{"compound": "B2FeW", "space_group": "Amm2", "method": "r²SCAN", "E above hull [meV/atom]": 59, "cohesive energy of the solid [eV per atom]": 6.53, "N(EF) [per eV per atom]": 0.41, "unrenormalised electronic heat capacity coefficient [mJ/(mol K²)]": 3.88, "calculated density [g/cc]": 11.56, "E_form (SOC) [eV per atom]": -0.265}
{"compound": "amorphous Y63Sc21Zr9Hf7 oxide", "method": "r²SCAN+rVV10", "remark": "a learned potential made the glass", "lattice vibrational entropy at 300 K [k_B per atom]": 2.44, "vibrational zero-point energy [meV/atom]": 62.2}
{"compound": "dizirconium silicide (Zr2Si)", "space_group": "I4/mcm", "method": "PET-OMAD-S (machine-learned potential)", "entropy at 298.15 K [J/(mol K)]": 86.76}
{"compound": "Ag4Au2Bi3", "space_group": "C2/m", "method": "r²SCAN", "E above hull [meV/atom]": 137, "cohesive energy of the solid [eV per atom]": 2.70, "N(EF) [per eV per atom]": 0.37, "unrenormalised electronic heat capacity coefficient [mJ/(mol K²)]": 7.83, "calculated density [g/cc]": 11.97, "E_form (SOC) [eV per atom]": 0.122}
{"compound": "double perovskite tricalcium tellurate (Ca3TeO6)", "method": "r²SCAN", "300 K volume [A^3/atom]": 13.14, "mass density at 300 K [g/cc]": 4.35, "B_static [GPa]": 125, "modulus of hydrostatic compression at a temperature of 0 K [GPa]": 122, "modulus of hydrostatic compression at a temperature of 300 K [GPa]": 119, "heat capacity Cp at 300 K [J/(mol K)]": 196}
{"compound": "C2CaO6Sr", "space_group": "Pmc21", "method": "r²SCAN", "constant-volume heat capacity (Cv, 50 K) [J/(mol K)]": 31, "constant-volume heat capacity (Cv, 100 K) [J/(mol K)]": 85, "constant-volume heat capacity (Cv, 200 K) [J/(mol K)]": 134, "constant-volume heat capacity (Cv, 298 K) [J/(mol K)]": 161, "constant-volume heat capacity (Cv, 600 K) [J/(mol K)]": 208, "constant-volume heat capacity (Cv, 1000 K) [J/(mol K)]": 231}
{"compound": "Li2CdGeS4", "space_group": "Pmn21", "method": "harmonic phonons in HSE06 (as a correction to r²SCAN's)", "HSE06 vibrational entropy S_vib at 298 K [J/(mol K)]": 218.4, "heat capacity at 298 K in the harmonic approximation (HSE06) [J/(mol K)]": 174.4, "ω_upper/ω_lower of the lowest phonon gap (HSE06, 1 if none)": 1.04, "HSE06 highest zone-center phonon frequency without the non-analytical correction [cm-1]": 418, "wavenumber of the largest imaginary mode at the HSE06 level (written as negative, 0 if absent) [cm-1]": 0, "HSE06 frequency of the softest zone-centre optic mode (negative when imaginary) [cm-1]": 51}
{"compound": "AsBaPd", "space_group": "P-6m2", "method": "PBEsol+DMFT", "Sommerfeld constant [mJ/(mol K²)]": 3.312}
{"compound": "Nb4O6Sr", "space_group": "P4/mmm", "method": "r²SCAN", "constant-volume heat capacity (Cv, 50 K) [J/(mol K)]": 37, "constant-volume heat capacity (Cv, 100 K) [J/(mol K)]": 99, "constant-volume heat capacity (Cv, 200 K) [J/(mol K)]": 182, "constant-volume heat capacity (Cv, 298 K) [J/(mol K)]": 221, "constant-volume heat capacity (Cv, 600 K) [J/(mol K)]": 258, "constant-volume heat capacity (Cv, 1000 K) [J/(mol K)]": 268}
{"compound": "Cs3IrO6Rb2", "space_group": "C2/m", "method": "r²SCAN", "E above hull [meV/atom]": 9, "cohesive energy of the solid [eV per atom]": 3.59, "N(EF) [per eV per atom]": 0.47, "unrenormalised electronic heat capacity coefficient [mJ/(mol K²)]": 13.3, "calculated density [g/cc]": 5.78, "E_form (SOC) [eV per atom]": -1.291}
{"compound": "LaAgOS", "space_group": "Cmme", "method": "PBEsol", "orientation-averaged linear thermal expansion coefficient αL(300 K) [×10⁻⁶ K⁻¹]": 11.82, "overall Grueneisen parameter (T = 300 K)": 1.418, "heat capacity at 300 K under constant pressure [J/(mol K)]": 91.28, "entropy at 298.15 K [J/(mol K)]": 128.20}
{"compound": "Ir2La3Si3", "space_group": "Cmcm", "method": "r²SCAN", "E above hull [meV/atom]": 92, "cohesive energy of the solid [eV per atom]": 5.94, "N(EF) [per eV per atom]": 0.66, "unrenormalised electronic heat capacity coefficient [mJ/(mol K²)]": 12.48, "calculated density [g/cc]": 8.20, "E_form (SOC) [eV per atom]": -0.937}
{"compound": "FePd2S2", "space_group": "Ibam", "method": "PBEsol+DMFT", "Sommerfeld constant [mJ/(mol K²)]": 7.525}
{"compound": "CHfNb", "space_group": "Pmn21", "method": "PBEsol+DMFT", "Sommerfeld constant [mJ/(mol K²)]": 2.844}
{"compound": "GeHfS", "space_group": "I4/mmm", "method": "r²SCAN", "E above hull [meV/atom]": 80, "cohesive energy of the solid [eV per atom]": 5.50, "N(EF) [per eV per atom]": 0.25, "unrenormalised electronic heat capacity coefficient [mJ/(mol K²)]": 1.77, "calculated density [g/cc]": 9.00, "E_form (SOC) [eV per atom]": -1.100, "observed": "GeHfS (tetragonal, P4/nmm): density = 9.09 g/cm³ (X-ray density)"}
{"compound": "Cu4RhTa", "space_group": "F-43m", "method": "PBEsol+DMFT", "Sommerfeld constant [mJ/(mol K²)]": 3.696}
{"compound": "As6Ba3Ir3Ni2Ru", "space_group": "F222", "method": "PBEsol+DMFT", "Sommerfeld constant [mJ/(mol K²)]": 30.13}
{"compound": "AgCsSe", "space_group": "P4/nmm", "method": "r²SCAN+rVV10, harmonic", "maximum phonon frequency (r2SCAN) [cm-1]": 149, "vibrational entropy S_vib at 298 K (r2SCAN) [J/(mol K)]": 156.9, "r2SCAN most negative phonon frequency (0 if no imaginary modes) [cm-1]": 0, "1D u_rms(Ag) at 0 K (r2SCAN) [Å]": 0.0572, "silver phonon band centre ωav (r2SCAN) [cm-1]": 61, "average Ag force constant (r2SCAN+vdW) [N/m]": 29}
{"compound": "CsCl-type CoSc", "method": "PBEsol, harmonic, at constant volume", "vibrational heat capacity at 298 K from PBEsol harmonic phonon calculations [J/(mol K)]": 46.2}
{"compound": "Mn3Sn2", "space_group": "R-3m", "method": "r²SCAN", "E above hull [meV/atom]": 8, "cohesive energy of the solid [eV per atom]": 3.29, "N(EF) [per eV per atom]": 0.67, "unrenormalised electronic heat capacity coefficient [mJ/(mol K²)]": 7.85, "calculated density [g/cc]": 7.10, "E_form (SOC) [eV per atom]": -0.053}
{"compound": "CaLa2Ga", "space_group": "Cmcm", "method": "r²SCAN", "E above hull [meV/atom]": 100, "cohesive energy of the solid [eV per atom]": 3.48, "N(EF) [per eV per atom]": 0.88, "unrenormalised electronic heat capacity coefficient [mJ/(mol K²)]": 8.24, "calculated density [g/cc]": 4.73}
{"compound": "VCo3", "space_group": "Pm-3m", "method": "r²SCAN", "phonon contribution to the entropy (T = 50 K) [J/(mol K)]": 4.4, "phonon contribution to the entropy (T = 100 K) [J/(mol K)]": 25.6, "phonon contribution to the entropy (T = 200 K) [J/(mol K)]": 73.6, "phonon contribution to the entropy (T = 298 K) [J/(mol K)]": 108.4, "phonon contribution to the entropy (T = 600 K) [J/(mol K)]": 175.2, "phonon contribution to the entropy (T = 1000 K) [J/(mol K)]": 225.6}
{"compound": "TiCoGe2", "space_group": "P4/nmm", "system": "(100) surface, 3.7 Å film", "method": "PBEsol+DMFT", "remark": "doubtful: the k-mesh, or the interpolation on it, may be too coarse", "Sommerfeld constant [mJ/(mol K²)]": 4.948}
{"compound": "GeNi2Zn3", "space_group": "Fd-3m", "method": "r²SCAN", "constant-volume heat capacity (Cv, 50 K) [J/(mol K)]": 48.0, "constant-volume heat capacity (Cv, 100 K) [J/(mol K)]": 99.0, "constant-volume heat capacity (Cv, 200 K) [J/(mol K)]": 132.6, "constant-volume heat capacity (Cv, 298 K) [J/(mol K)]": 141.6, "constant-volume heat capacity (Cv, 600 K) [J/(mol K)]": 147.6, "constant-volume heat capacity (Cv, 1000 K) [J/(mol K)]": 148.8}